DFT results

HSE06+D3 predicts that Li5SrMgBi2Sb (R3m) has a unit cell volume (hexagonal axes) of 631.8 Å³ and a number of atoms in the cell of 30. optB88-vdW gives NbTiCN (P-6m2, hexagonal) a unit cell volume of 87.85 Å³ and a number of atoms in the cell of 8. MACE-MPA-0 (machine-learned potential) gives Pt2ZnSi (P2_1/m, monoclinic) a unit cell volume of 127.3 Å³, a number of formula units Z of 2 and a volume per atom of 15.91 Å³. r2SCAN0 gives RbLi4F5 (P4/nmm, tetragonal) a unit cell volume of 207.2 Å³ and a number of formula units Z of 2. BEEF-vdW gives Ga3Al2P3Sb2 (Imm2, orthorhombic) a unit cell volume of 486.5 Å³, a number of atoms in the cell of 20 and a volume per atom of 24.33 Å³. PET-OMat-S (machine-learned potential) predicts that NaBaSb (P4/nmm, tetragonal) has a unit cell volume (Z = 2) of 217.1 Å³ and a volume per atom of 36.18 Å³. PBEsol predicts that BaYCuCoO5 (P4mm, tetragonal) has a unit cell volume (Z = 1) of 107.7 Å³ and a volume per atom of 11.97 Å³. WC gives NiCu2Ag (P4/mmm) a unit cell volume (4 atoms) of 50.01 Å³. r2SCAN predicts that Ti8FeCo3In4 (P1, triclinic) has a unit cell volume (Z = 1) of 266.6 Å³. PET-MAD-S 1.6 (machine-learned potential) predicts that δ-Ni2Si has a unit cell volume of 127.2 Å³, a number of atoms in the cell of 12 and a volume per atom of 10.60 Å³. r2SCAN gives Zn2Sn5P4Cl4 (P2/m, monoclinic) a unit cell volume of 389.7 Å³ and a number of formula units Z of 1. HSE12 predicts that Ni7PdSi4 (I-42m, tetragonal) has a unit cell volume (Z = 2) of 297.0 Å³ and a volume per atom of 12.38 Å³.